DFT results

With r2SCAN, we obtain for LaPtO3 (Pbcm) a mean on site force constant (La) of 133 N/m, a mean on site force constant (Pt) of 452 N/m and a mean on site force constant (O) of 178 N/m. Calculations on Bi2ScInO6 (R3, rhombohedral) with r2SCAN yield a mean on site force constant (Bi) of 182 N/m, a mean on site force constant (Sc) of 241 N/m, a mean on site force constant (In) of 267 N/m and a mean on site force constant (O) of 150 N/m. Calculations on Sm3NiAlS7 (P63, hexagonal) with r2SCAN yield a mean on site force constant (Sm) of 124 N/m, a mean on site force constant (Ni) of 84 N/m, a mean on site force constant (Al) of 221 N/m and a mean on site force constant (S) of 123 N/m. With r2SCAN, we obtain for BiScS3 (R3c, rhombohedral) a mean on site force constant (Bi) of 92 N/m, a mean on site force constant (Sc) of 116 N/m and a mean on site force constant (S) of 95 N/m.